| formula | space group | case | functional | remark | result |
|---|---|---|---|---|---|
| Au(100)/FePd(001) junction | - | - | r2SCAN+rVV10 | - | W_sep 3.72 J/m2; minimum atom–atom distance between film and substrate 2.57 Å; contact potential difference 0.66 eV |
| barium bismuth indium selenide (Ba2BiInSe5) | Cmc21 | N incorporated on the Se sublattice, on the 4a site, fractional coordinates 0, 0.04, 0.63 | r2SCAN+rVV10 with HSE06 band edges | further charges may be stable | unpaired-electron count n_unp at a net charge of 0 1; unpaired-electron count n_unp at a net charge of -1 0.00 |
| Te2SO7 | Pmn21 | interstitial O | r2SCAN+rVV10 with HSE06 band edges | further charges may be stable | zero-phonon energy for electron capture at a centre of charge 0 2.99 eV |
| CeIrIn5 intermetallic | P4/mmm | - | r2SCAN | - | product of resistivity and electron mean free path along the least favourable axis 39.6 ×10⁻¹⁶ Ω m² |
| Cu4OF5 | P2/c | - | r2SCAN+U | - | largest sphere-integrated spin magnetisation 0.67 μB |
| 3C-SiC | - | Mo incorporated on the Si sublattice, in the growth regime where the defect forms most readily | r2SCAN with HSE06 band edges | - | E_form (EF at midgap) 3.29 eV |
| sodium tantalum nitride (NaTaN2) | I-42d | - | HSE12s | - | conduction-band effective mass 0.70 m₀ |
| radium yttrium molybdenum oxide (Ra2YMoO6) | Fm-3m | biaxial ε∥ = -1.5%, (001) plane | PBEsol | - | minimum optical phonon frequency ω_min at the Γ point (imaginary modes negative) 86.66 1/cm |
| C13H15NO3 | P-1 | - | r2SCAN+rVV10 | - | N-site Vzz -4.48 ×10²¹ V/m²; quadrupole asymmetry parameter for nitrogen 0.59; abs(CQ) for N 2.22 MHz; highest-frequency N NQR line 1.99 MHz |
| lithium scandium iridium antimonide (LiScIrSb) | F-43m | - | r2SCAN | - | average volume per atom 16.5 Å³/atom |
| Al2SeS2 | I41md | temp. 600 K | r2SCAN+rVV10 | - | median mean free path of heat-carrying phonons 45 nm; median heat-carrier speed 2.5 km s⁻¹; τ_median of heat-conducting phonons 19 ps |
| magnesium nickel oxide (Mg4NiO5) | R-3m | - | r2SCAN+U | the magnetic order is undecided | magnetic moment 0.07 μ_B/atom |
| SrRhZn3 | C2/m | - | r2SCAN | - | unscreened plasma energy of the conduction electrons 4.02 eV; minimum unscreened plasma energy over polarizations 2.18 eV; position of the lowest plasmon resonance 11.09 eV; −ε1/ε2 at 633 nm 0.56; total solar absorptance of an opaque surface 36 %; luminous transmittance of a 10 nm thick film 37 % |
| RaH2Cl4 | Fddd | - | r2SCAN+rVV10 | - | heat of formation -1.58 eV per atom |
| Fe2HfSn | Fm-3m | - | r2SCAN | - | minimum Fe–Hf interatomic distance 2.73 Å; minimum Fe–Sn interatomic distance 2.73 Å |
| TiRhZn2 intermetallic | Pmmn | - | r2SCAN | - | elastic constant C44 73.3 GPa; elastic constant C55 55.4 GPa; elastic constant C66 63.7 GPa |